DFT results

r2SCAN meta-GGA gives Bi6AuZr10 (P-31m, no. 162) a hull distance of 20 meV/atom, a cohesive energy of 4.83 eV/atom, a density of states at the Fermi level of 0.67 per eV per atom, a Sommerfeld parameter γ from the bare DOS at E_F of 26.9 mJ/(mol K²), a crystal density of 9.91 g/cm3 and a heat of formation with spin-orbit effects included of -0.449 eV/atom.